Calculated properties

Q: What does r²SCAN give for Zr2SiN4 (Pbam)?
A: The net magnetic moment is 0.00 μB per formula unit.

Task: estimate the HSE result for La2ZnO4 (lanthanum zinc oxide) (Cmce).
Answer: net magnetic moment 0.00 μB per formula unit

Task: estimate the r²SCAN result for Sc2Si (I4/mmm).
Answer: net magnetic moment 0.56 μB per formula unit

Q: What does HSE06+D3 give for TiSe15O32 (Cm)?
A: The net magnetic moment is 0.00 μB per formula unit.

Task: estimate the r²SCAN result for InAlSiSe4 (I-4).
Answer: net magnetic moment 0.00 μB per formula unit

Task: estimate the r2SCAN+rVV10 result for NpCCl (C2/m).
Answer: net magnetic moment 0.00 μB per formula unit

Task: estimate the GGA-PBE result for MnRh intermetallic (Pm-3m) (remark: other calculations of this phase find no net moment).
Answer: net magnetic moment 4.02 μB per formula unit

Task: estimate the r²SCAN result for NaSi2BO6 (P1).
Answer: net magnetic moment 0.00 μB per formula unit

Q: What does GGA-PBE give for Ta2Nb3Si3B (Cmcm)?
A: The net magnetic moment is 0.00 μB per formula unit.

Task: estimate the r²SCAN result for TiTaC (titanium tantalum carbide) (P-1).
Answer: net magnetic moment 0.00 μB per formula unit

Q: What does r2SCAN-L give for PtCuF4 (Immm) (remark: another spin order may be lower)?
A: The net magnetic moment is 0.57 μB per formula unit.

Q: What does HSE give for LiNbO3-type MgSnO3?
A: The net magnetic moment is 0.00 μB per formula unit.